First-principles data

Cd2HfSiO6 [P21/c] | DFT (r2SCAN) | unit-cell volume 214.4 Å³ | number of formula units Z 2
NiCoSe3 [Cmc21] | PET-OMat-S (machine-learned potential) | unit cell volume 339.0 Å³ | number of atoms in the cell 20 | volume per atom 16.95 Å³
gallium arsenide (GaAs5) [Cc] | rev-vdW-DF2 | unit-cell volume 567.6 Å³ | number of formula units Z 4 | volume per atom 23.65 Å³
Cu3Au-type ZrIr3 | revPBE | cell volume V (4 atoms) 63.58 Å³